First-principles data

Formula	Space group	System	Functional	Result
C14 YMg2	P63/mmc	-	r2SCAN	states at the Fermi level per eV per atom of its element (Y 4d) 1.76
HfS2Br2	C2/m	sheet, 2 layers	HSE06+D3	cleavage energy 0.17 J/m2
Rh3Sn	P6_3/mmc, hexagonal	-	r2SCAN	volume 15.1 Å³/atom
LaYGa	P4/nmm, tetragonal	-	r2SCAN	volume 29.6 Å³/atom